Simulation summary

compound	symmetry	functional	result
gold chromium oxide (AuCr3O8)	#12	HSE06	largest unsigned sphere-projected magnetic moment among chromium sites 2.36 Bohr magnetons
strontium cobalt indium oxide (Sr2CoInO5)	#36	HSE06	largest unsigned sphere-projected magnetic moment among cobalt sites 2.83 Bohr magnetons; largest unsigned sphere-projected magnetic moment among oxygen sites 0.32 Bohr magnetons
Rb2CuFe(CN)6	I4/mmm	HSE06	largest unsigned sphere-projected magnetic moment among copper sites 0.79 Bohr magnetons
TiHfAmSrO6	#216	HSE06	largest unsigned sphere-projected magnetic moment among americium sites 6.52 Bohr magnetons
C4H12N2O10P2V2	P21/c	HSE06	largest unsigned sphere-projected magnetic moment among vanadium sites 0.70 Bohr magnetons
BaCe4S8	C2/m	HSE06	largest unsigned sphere-projected magnetic moment among cerium sites 0.97 Bohr magnetons
tin vanadium chloride (SnVCl6)	#163	HSE06	largest unsigned sphere-projected magnetic moment among vanadium sites 2.42 Bohr magnetons
rubidium silver vanadium bromide (RbAg2VBr6)	#1	HSE06	largest unsigned sphere-projected magnetic moment among vanadium sites 1.85 Bohr magnetons
MgCrF4	C2/c	HSE06	largest unsigned sphere-projected magnetic moment among chromium sites 3.12 Bohr magnetons
K2CoSe2O6	#12	HSE06	largest unsigned sphere-projected magnetic moment among cobalt sites 2.66 Bohr magnetons
RhNa2TeO6	#146	HSE06	largest unsigned sphere-projected magnetic moment among rhodium sites 0.55 Bohr magnetons; largest unsigned sphere-projected magnetic moment among oxygen sites 0.13 Bohr magnetons
copper cobalt chloride (CuCo2Cl6)	#15	HSE06	largest unsigned sphere-projected magnetic moment among cobalt sites 2.59 Bohr magnetons; largest unsigned sphere-projected magnetic moment among copper sites 0.67 Bohr magnetons; largest unsigned sphere-projected magnetic moment among chlorine sites 0.10 Bohr magnetons
Cu3O2(SO4)	P21	HSE06	largest unsigned sphere-projected magnetic moment among copper sites 0.71 Bohr magnetons
barium zirconium vanadium oxide (Ba3ZrV2O9)	#5	HSE06	largest unsigned sphere-projected magnetic moment among vanadium sites 0.75 Bohr magnetons
lithium calcium yttrium fluoride (Li2CaYF8)	#82	HSE06	largest unsigned sphere-projected magnetic moment among fluorine sites 0.14 Bohr magnetons
cesium cerium copper fluoride (Cs2CeCu3F12)	#166	HSE06	largest unsigned sphere-projected magnetic moment among copper sites 0.83 Bohr magnetons